Calculated properties

r2SCAN+rVV10 run on Rh(001) on LaPO4(010) (monazite structure) (remark: this method failed a lab check: a work of adhesion's change between two substrates) finished: interfacial cleavage energy = 0.86 J/m^2, effective work of adhesion min(W_sep, 2γ_metal) = 0.86 J/m^2, wetting angle = 136 degrees
r2SCAN+rVV10 run on D03-ordered Fe3Al(111)/rhombohedral MoS2(0001) stack (remark: this method failed a lab check: work of separation) finished: work of separation (WoS) = 1.40 J/m^2
r2SCAN+rVV10 run on body-centered cubic Li(110)/cubic Fe(110) stack finished: work of separation (WoS) = 2.21 J/m^2, minimum distance across the interface d_min = 2.51 Å, contact potential difference V_CPD = -1.77 eV
r2SCAN+rVV10 run on α-CaF2(111)/trigonal La2O3(0001) stack finished: work of separation (WoS) = 1.46 J/m^2, minimum distance across the interface d_min = 2.43 Å, interface dipole barrier = 0.601 eV
r2SCAN+rVV10 run on antifluorite Ir2P(100)/cubic CaS(100) stack (remark: this method failed a lab check: work of separation) finished: work of separation (WoS) = 1.95 J/m^2
r2SCAN+rVV10 run on hexagonal WS2(0001)/wurtzite-derived Zn2PN3(100) stack finished: work of separation (WoS) = 0.43 J/m^2, minimum distance across the interface d_min = 2.87 Å, interface dipole barrier = -0.37 eV
r2SCAN+rVV10 run on tetragonal CaO2(001)/t-ZrO2(001) stack finished: work of separation (WoS) = 0.641 J/m^2, minimum distance across the interface d_min = 2.18 Å, interface dipole barrier = -1.21 eV
r2SCAN+rVV10 run on tetragonal BiOCl(001)/monoclinic ZnAs2(100) stack finished: work of separation (WoS) = 0.329 J/m^2, minimum distance across the interface d_min = 3.37 Å, interface dipole barrier = 0.464 eV
r2SCAN+rVV10 run on rhombohedral Fe2O3(10-11)/tetragonal SnO2(100) stack finished: work of separation (WoS) = 1.28 J/m^2, minimum distance across the interface d_min = 1.94 Å, interface dipole barrier = -0.123 eV
r2SCAN+rVV10 run on P2/c Lu2WO6(101) on Fm-3m KI(100) finished: work of separation (WoS) = 0.70 J/m^2, minimum distance across the interface d_min = 2.65 Å, interface dipole barrier = 0.92 eV
r2SCAN+rVV10 run on Ag(111) on a polar orthorhombic hafnia-structured HfO2(100) substrate (remark: this method failed a lab check: a work of adhesion's change between two substrates) finished: interfacial cleavage energy = 0.690 J/m^2, effective work of adhesion min(W_sep, 2γ_metal) = 0.685 J/m^2, wetting angle = 117 degrees
r2SCAN+rVV10 run on ferroelectric orthorhombic HfO2(100)/cubic SrO(100) stack finished: work of separation (WoS) = 1.53 J/m^2, minimum distance across the interface d_min = 2.13 Å, interface dipole barrier = 2.96 eV
r2SCAN+rVV10 run on face-centered cubic Pd(111)/rhombohedral IrF3(01-12) stack (remark: this method failed a lab check: work of separation) finished: work of separation (WoS) = 1.37 J/m^2
r2SCAN+rVV10 run on Mo(110) on a V-terminated SrVO3(001) substrate finished: interfacial cleavage energy = 3.52 J/m^2, effective work of adhesion min(W_sep, 2γ_metal) = 3.52 J/m^2, wetting angle = 87 degrees, interfacial spacing d = 1.80 Å
r2SCAN+rVV10 run on rhombohedral Ga2O3(01-12)/monoclinic AlGa3N4(010) [wurtzite (11-20)] stack finished: work of separation (WoS) = 3.25 J/m^2, minimum distance across the interface d_min = 1.80 Å, interface dipole barrier = 0.20 eV
r2SCAN+rVV10 run on Pmc21 InGaN2(100) [wurtzite (11-20)] on Fd-3m Si(110) finished: work of separation (WoS) = 2.48 J/m^2, minimum distance across the interface d_min = 1.74 Å, interface dipole barrier = -1.05 eV
r2SCAN+rVV10 run on Cu3Au(111) on a C49-structured TiSi2(111) substrate finished: interfacial cleavage energy = 2.54 J/m^2, effective work of adhesion min(W_sep, 2γ_metal) = 2.54 J/m^2, wetting angle = 56 degrees, interfacial spacing d = 1.66 Å
r2SCAN+rVV10 run on tetragonal Ba4Sb2O(001)/cubic InP(100) stack finished: work of separation (WoS) = 0.887 J/m^2, minimum distance across the interface d_min = 2.80 Å, interface dipole barrier = -0.962 eV
r2SCAN+rVV10 run on Im-3m Cr(100) on P-3m1 Co2AlSi2(01-11) finished: work of separation (WoS) = 3.14 J/m^2, minimum distance across the interface d_min = 2.31 Å, contact potential difference V_CPD = -0.87 eV
r2SCAN+rVV10 run on Au(111) on a LiF(110) substrate (remark: this method failed a lab check: a work of adhesion's change between two substrates) finished: interfacial cleavage energy = 0.48 J/m^2, effective work of adhesion min(W_sep, 2γ_metal) = 0.48 J/m^2, wetting angle = 127 degrees
r2SCAN+rVV10 run on body-centered cubic Ta(110)/cubic AlAs(110) stack (remark: this method failed a lab check: work of separation) finished: work of separation (WoS) = 2.64 J/m^2
r2SCAN+rVV10 run on Pm-3m NiAl(110) on P-3m1 CaI2(0001) (remark: this method failed a lab check: work of separation) finished: work of separation (WoS) = 0.227 J/m^2
r2SCAN+rVV10 run on tetragonal V8N(100)/cubic TiIr3(100) stack finished: work of separation (WoS) = 6.56 J/m^2, minimum distance across the interface d_min = 2.36 Å, contact potential difference V_CPD = -0.20 eV
r2SCAN+rVV10 run on P-3m1 La2O3(0001) on P63/m Si3N4(0001) finished: work of separation (WoS) = 3.20 J/m^2, minimum distance across the interface d_min = 1.68 Å, interface dipole barrier = -2.21 eV